Within r2SCAN with HSE06 band edges, a lithium atom occupying a strontium lattice site (Li$_\text{Sr}$) in monoclinic Al$_{2}$P$_{4}$Sr$_{3}$ (C2/c, #15) (4e site at (0, 0.1, 0.25), most favorable growth conditions for the defect) is found to have a defect formation energy at mid-gap of 0.57 eV.